Computed values

When Cr2GeO6 (Pmn21) is calculated with r2SCAN meta-GGA, the modulus of rigidity (G) is 131 GPa and the tensile modulus is 335 GPa.
When MoAgF6 (P-1) is calculated with r²SCAN+U, the modulus of rigidity (G) is 4.7 GPa, the tensile modulus is 12.7 GPa, the Poisson ratio is 0.35, the mass density is 4.26 g/cm^3, the bulk modulus is 13.5 GPa and the universal anisotropic index is 6.8.
When C9H7N3OS (P-1) is calculated with r²SCAN+rVV10, the modulus of rigidity (G) is 6.4 GPa, the tensile modulus is 16.5 GPa, the Poisson ratio is 0.29, the mass density is 1.59 g/cm^3, the bulk modulus is 11.5 GPa and the universal anisotropic index is 6.1.
We ran r2SCAN meta-GGA on IrFe (Cm) and found that its modulus of rigidity (G) is 108 GPa, its tensile modulus is 280 GPa, its Poisson ratio is 0.30, its mass density is 15.5 g/cm^3, its bulk modulus is 235 GPa and its universal anisotropic index is 0.20.
We ran r2SCAN meta-GGA on Co2Ga2Ge (P-3m1) and found that its modulus of rigidity (G) is 81.7 GPa, its tensile modulus is 210 GPa, its Poisson ratio is 0.29, its mass density is 8.25 g/cm^3, its bulk modulus is 164 GPa and its universal anisotropic index is 0.13.
We ran r²SCAN+U on Fe2F5·2H2O (C2/c) and found that its modulus of rigidity (G) is 28.6 GPa, its tensile modulus is 73.9 GPa, its Poisson ratio is 0.29, its mass density is 2.99 g/cm^3, its bulk modulus is 55.4 GPa and its universal anisotropic index is 0.41. In the lab, Fe2F5(H2O)2 (Imma) shows a density of 2.94 g/cm³ (single crystal, measured density).
We ran r2SCAN meta-GGA on AgPd3Y2Ge4 (P-4m2) and found that its modulus of rigidity (G) is 27.1 GPa, its tensile modulus is 75.6 GPa, its Poisson ratio is 0.39, its mass density is 7.97 g/cm^3, its bulk modulus is 117 GPa and its universal anisotropic index is 0.52.
When In2Ca5 (R-3m) is calculated with r2SCAN meta-GGA, the modulus of rigidity (G) is 19.7 GPa, the tensile modulus is 48.1 GPa, the Poisson ratio is 0.22, the mass density is 3.05 g/cm^3, the bulk modulus is 28.9 GPa and the universal anisotropic index is 0.26.